Simulation summary

At the DFT-HSE06 level, NiCo2Ge2 in P3m1, no. 156 shows a unit cell volume (5 atoms) of 62.16 Å³.

At the DFT-r2SCAN level, PbSc2S4 in Pnma, no. 62 shows a unit cell volume of 607.0 Å³ and a number of atoms in the cell of 28.

At the r2SCANh level, InGeTe in R-3m shows a unit cell volume (hexagonal axes, Z = 6) of 576.7 Å³.